Simulation summary

Task: estimate the r²SCAN result for Ba2Ru2P2N (C2/m).
Answer: EFG Vzz (Ba) -4.05 ×10²¹ V/m², asymmetry parameter of the electric field gradient at Ba 0.84, absolute value of eQV_zz/h at the barium nucleus 23.1 MHz, highest nuclear quadrupole resonance frequency of barium 12.8 MHz, EFG Vzz (Ru) -2.25 ×10²¹ V/m² and asymmetry parameter of the electric field gradient at Ru 0.54

Task: estimate the r²SCAN result for ScZr5In2 (Pbam).
Answer: ratio of absorption cross-section to particle volume for a small sphere suspended in water at wavelengths of 400 to 700 nm 17 μm²/μm³ and ratio of absorption cross-section to particle volume for a small sphere suspended in water at wavelengths of 700 to 1350 nm 4.4 μm²/μm³

Task: estimate the vdW-DF3-opt2 result for SbPTeSe2 (Cm) (remark: doubtful: it includes the strain energy of another functional's geometry).
Answer: E_form -0.04 eV/atom

Q: What does r2SCAN+rVV10 give for Sn(100) on V-terminated VB2(0001)?
A: The interfacial cleavage energy is 3.59 J m-2, the work of adhesion Wad (at most 2γ_metal) is 1.19 J m-2, the contact angle is 0 ° and the interfacial distance is 2.18 angstrom.

Task: estimate the r²SCAN result for Cs4U2V2O13 (Pmmn).
Answer: E_hull 0.0 meV atom⁻¹, crystal binding energy relative to isolated atoms 5.70 eV/atom, crystal density 5.27 g cm⁻³ and ΔEf with SOC -2.863 eV/atom

Task: estimate the r2SCAN+rVV10 result for CsLi3Ba4As3 (P-6m2).
Answer: E_form -0.93 eV/atom

Task: estimate the r²SCAN result for Cu5AuSn2 (Amm2).
Answer: mean atomic volume 15.0 Å^3/atom

Task: estimate the r2SCAN+rVV10 with HSE06 band edges result for the point defect Mg_{In} in ScInS3 (Cmc21).
Answer: (+/0) CTL above the VBM 0.10 eV, (+/0) CTL below the CBM 2.57 eV, (0/-) CTL above the VBM 0.24 eV and (0/-) CTL below the CBM 2.43 eV